DFT results

rhombohedral Ir$_3$Zn$_2$ (space group R$\bar{3}$m, no. 166)
functional: DFT (r2SCAN)
formation energy: -0.14 eV per atom

Pb2La2ZnW2O12 (space group R-3)
functional: DFT (r2SCAN)
remark: doubtful
conduction-band effective mass: 3.39 m₀

monoclinic C$_6$H$_5$Ag$_2$ClO$_5$S (space group P2$_1$/c, no. 14)
functional: r2SCAN+rVV10
density of states effective mass of holes: 4.1 m₀
N$_v$ at 300 K: 2.1e+20 cm^-3
energy spacing of the two uppermost valence bands: 0.04 eV

cubic MgZnC (space group F$\bar{4}$3m, no. 216), 1 + 1 superlattice
functional: DFT (PBEsol)
volume per atom: 12.0 A^3/atom

orthorhombic Hg$_3$STe$_2$ (space group Cmc2$_1$, no. 36)
functional: DFT (PBEsol)
lowest optical-branch frequency at the BZ center (negative for an imaginary mode): 19.45 1/cm

orthorhombic YCu$_2$Zn$_5$ (space group Immm, no. 71)
functional: DFT (r2SCAN)
rigidity modulus: 29.9 GPa
Young's modulus (Y): 81.2 GPa
Poisson ratio: 0.36
mass per unit volume: 7.12 g/cm³
incompressibility K: 93.4 GPa
universal anisotropy factor A$_U$: 1.7

trigonal Ti$_4$CSb$_2$P (space group P$\bar{3}$m1, no. 164)
functional: DFT (r2SCAN)
C$_{abs}$/V of a small sphere in water (400–700 nm): 14 μm²/μm³
C$_{abs}$/V of a small sphere in water (700–1350 nm): 4.7 μm²/μm³

tetragonal Ge$_2$SiP$_4$ (space group I$\bar{4}$, no. 82)
functional: r2SCAN+rVV10
calculated bandgap: 0.26 eV

BaMoAsO6 (space group P-31m)
functional: DFT (r2SCAN)
formation energy: -2.16 eV per atom

film of LaPb$_3$(111) on Cu(111), lattice match 2
functional: r2SCAN+rVV10
ideal work of separation: 2.06 J/m^2
closest atomic contact across the interface: 2.75 Å
contact potential difference (CPD): -1.27 eV

tetragonal HfMo$_3$N$_2$ (space group P4mm, no. 99)
functional: DFT (PBEsol)
elastic stiffness c33: 519.0 GPa
elastic stiffness c44: 120.2 GPa
Poisson's ratio (Hill): 0.286
longitudinal sound velocity v$_l$ (polycrystalline): 6.648 km/s
S-wave velocity of the polycrystalline material: 3.641 km/s
Debye temperature derived from elastic moduli: 523.9 K

LiSrP (space group P63/mmc)
functional: DFT (r2SCAN)
net magnetic moment μ: 0.00 μB/atom

film of ZrRh$_3$(110) on α-W(110)
functional: r2SCAN+rVV10
ideal work of separation: 5.27 J/m^2
closest atomic contact across the interface: 2.51 Å
contact potential difference (CPD): -0.534 eV

orthorhombic Li$_4$SnS$_4$
functional: DFT (r2SCAN)
rigidity modulus: 16.3 GPa
Young's modulus (Y): 42.1 GPa
Poisson ratio: 0.29
mass per unit volume: 2.56 g/cm³
incompressibility K: 33.3 GPa
universal anisotropy factor A$_U$: 0.14
measured: density = 2.6 g/cm³ (orthorhombic, 100 K, X-ray density)

hexagonal TiCrC$_2$ (space group P6$_3$/mmc, no. 194)
functional: DFT (PBEsol)
net magnetic moment μ: 0.00 μB/atom

orthorhombic Sr$_3$Zn$_4$Sn$_4$ (space group Immm, no. 71)
functional: DFT (r2SCAN)
real permittivity ε′ at 633 nm: 11
absorptive part ε$_2$ of the complex permittivity for 633 nm light: 25

monoclinic Mg$_2$Cd$_2$STe$_3$ (space group Cm, no. 8), at 1 GPa
functional: hybrid DFT (HSE06)
volume per atom: 30.8 A^3/atom

tetragonal Li$_2$CeCoO$_4$ (space group I$\bar{4}$2m, no. 121)
functional: hybrid DFT (HSE06)
maximum absolute local magnetic moment on Co (atomic-sphere integration): 2.50 μ_B

tetragonal ZnBeO$_2$ (space group I$\bar{4}$2d, no. 122), temperature: 300
functional: Boltzmann equation in r2SCAN
average κ$_L$ at 300 K (BTE, r2SCAN): 26.67 W m⁻¹ K⁻¹
worst-direction phonon thermal conductivity k$_{ph}$ at 300 K (Boltzmann transport, r2SCAN): 23.49 W m⁻¹ K⁻¹
highest-to-lowest directional ratio of lattice thermal conductivity κ$_l$ at 300 K obtained by solving the BTE with r2SCAN force constants: 1.20
average relative linewidth ⟨Γ/ω⟩ at 300 K from the r2SCAN phonon Boltzmann equation: 0.89 %
fractional contribution of intermode tunnelling to κ$_{ph}$ at T = 300 K from the phonon Boltzmann equation in r2SCAN: 1.14 %

cubic MgCo (space group Fd$\bar{3}$m, no. 227)
functional: DFT (r2SCAN)
V$_{zz}$ at the Mg nucleus: 1.25 ×10²¹ V/m²
EFG asymmetry parameter η at the Mg site: 1
magnitude of C$_Q$(Mg): 6.03 MHz
highest nuclear quadrupole resonance frequency of magnesium: 1.60 MHz

hexagonal Mg$_{14}$VZn (space group P$\bar{6}$m2, no. 187)
functional: DFT (r2SCAN)
volume dependence of the magnetic moment, ∂ln m/∂ln V: 0.26
incompressibility K: 43.6 GPa

hexagonal PbS$_2$ (space group P6$_3$mc, no. 186)
functional: GW (G0W0@HSE06)
calculated lowest direct bandgap: 0.798 eV

Ga3AlN4 (space group Cm), Al vacancy, in the growth that favours it most
functional: r2SCAN with HSE06 band edges
energy of defect formation with the Fermi level at the gap centre: 6.98 eV

L12 MnNi3 (space group Pm-3m), +2% uniaxial strain along [001], other dimensions held
functional: DFT (PBEsol)
net magnetic moment μ: 1.16 μB/atom
measured: unstrained MnNi3 (Cu3Au type, Pm-3m): saturation moment per atom = 1.1 μB (0 K, ordered)